First-principles data

According to PET-OMat-S (machine-learned potential), SrCaSi [F-43m] has a unit-cell volume (Z = 4) of 406.3 Å³ and a volume per atom of 33.86 Å³.
At the r2SCAN level, Hf2TiTaSi4 [Pmm2] shows a unit-cell volume of 130.2 Å³, a number of formula units Z of 1 and a volume per atom of 16.28 Å³.
According to PET-MAD-S 1.6 (machine-learned potential), LiGaS2 [I-42d] has a unit-cell volume (16 atoms) of 320.0 Å³.
At the PBEsol+U level, CdHgZn2S4 [R3m] shows a unit-cell volume (hexagonal axes) of 523.7 Å³ and a number of formula units Z of 3.
According to HSE06, KBiTi2O6 [Pmm2] has a unit-cell volume of 134.5 Å³, a number of atoms in the cell of 10 and a volume per atom of 13.45 Å³.
At the r2SCAN level, CaZnSb [P-6m2] shows a unit-cell volume (Z = 2) of 150.7 Å³.
According to r²SCAN+rVV10, PbZrO4 [I41/a] has a unit-cell volume of 289.9 Å³, a number of formula units Z of 4 and a volume per atom of 12.08 Å³.
According to PBE, Au2Cu [P-3m1] has a unit-cell volume (3 atoms) of 48.55 Å³ and a volume per atom of 16.18 Å³.
At the r2SCAN level, Cd3Pt6CoNi2 [C2/m] shows a unit-cell volume of 365.0 Å³, a number of atoms in the cell of 24 and a volume per atom of 15.21 Å³.
At the r2SCAN level, scandium vanadate [P2/c] shows a unit-cell volume of 122.5 Å³ and a number of atoms in the cell of 12.
According to r2SCAN, Tl2ScTiTe4 [P2/m] has a unit-cell volume (8 atoms) of 249.4 Å³.
At the PBE+D3(BJ) level, BiSbTe3 [P2/m] shows a unit-cell volume (Z = 2) of 326.5 Å³ and a volume per atom of 32.65 Å³.
At the r²SCAN+rVV10 level, HfSeTe [P3m1] shows a unit-cell volume of 84.16 Å³ and a number of formula units Z of 1.
According to PBEsol, YPd2Ga [Pnma] has a unit-cell volume of 283.9 Å³, a number of atoms in the cell of 16 and a volume per atom of 17.75 Å³.
At the PET-MAD-S 1.6 (machine-learned potential) level, Pb2SSe [P2/m] shows a unit-cell volume of 337.6 Å³, a number of formula units Z of 3 and a volume per atom of 28.13 Å³.
At the CHGNet 0.3.0 (machine-learned potential) level, B5PAsSb3 [R3m] shows a unit-cell volume (hexagonal axes) of 479.7 Å³ and a number of atoms in the cell of 30.